Simulation summary

Task: estimate the rev-vdW-DF2 result for Sn2TeS2 in R-3m.
Answer: total magnetic moment 0.00 μB per formula unit

Q: What does HSE06 give for MnFe6 in C2/m (remark: not the ground state)?
A: The total magnetic moment is 20.12 μB per formula unit.

Q: What does PBEsol give for LuCuSn in P6_3mc?
A: The total magnetic moment is 0.00 μB per formula unit.

Q: What does r2SCAN+rVV10 give for Ta32Se5S8 in Imm2?
A: The total magnetic moment is 0.00 μB per formula unit.

Q: What does optB86b-vdW give for TlSnF3 in R-3?
A: The total magnetic moment is 0.00 μB per formula unit.

Task: estimate the TASK result for LiCrSe2 in P-3m1.
Answer: total magnetic moment 3.0 μB per formula unit

Q: What does vdW-DF-cx give for Zr2Co in I4/mcm?
A: The total magnetic moment is 0.00 μB per formula unit.

Q: What does PBEsol give for IrCo2NiAl4 in Pmm2 (remark: another spin order may be lower)?
A: The total magnetic moment is 0.64 μB per formula unit.

Task: estimate the r2SCAN result for Co3RhN in Pm-3m.
Answer: total magnetic moment 6.60 μB per formula unit

Task: estimate the MS-B86bl result for HfZrMoCo in P4mm.
Answer: total magnetic moment 0.45 μB per formula unit

Q: What does r2SCAN+rVV10 give for Fe3Co2 in P4/mmm?
A: The total magnetic moment is 12.13 μB per formula unit.

Q: What does optB88-vdW give for WAl4 in Cm?
A: The total magnetic moment is 0.00 μB per formula unit.